First-principles data

crystal	space group	theory	result
HoSb₂O₄Cl	#123	r²SCAN	cell volume 124.9 Å³; number of atoms in the cell 8
LaNiZnGe	R3m	r²SCAN	cell volume (hexagonal axes) 236.4 Å³; number of formula units Z 3
Ga₂Al₃N₅	#44	r²SCAN	cell volume 216.1 Å³; number of formula units Z 2
SrCaS2	R-3m	PBEsol+D3(BJ)	cell volume (hexagonal axes) 282.8 Å³; number of formula units Z 3
BeO (beryllium oxide)	#136	GGA-PBEsol	cell volume 57.19 Å³; number of formula units Z 4
AuF3	I4/mcm	r2SCAN+rVV10	cell volume 289.1 Å³; number of formula units Z 4
HfSn₂Se₆	#162	rev-vdW-DF2	cell volume 233.8 Å³; number of formula units Z 1
ScZr2N3	P-3m1	GGA-PBEsol	cell volume 69.43 Å³; number of formula units Z 1; volume per atom 11.57 Å³
PS₃F	#7	rev-vdW-DF2	cell volume 226.1 Å³; number of atoms in the cell 10
B2 RuAl	Pm-3m	DFT-LDA	cell volume (2 atoms) 25.79 Å³
SrSbO3	Pm-3m	GGA-PBE	cell volume (Z = 1) 75.45 Å³
CuAu-I ordered InGaAs2	P-4m2	WC	cell volume 103.9 Å³; number of formula units Z 1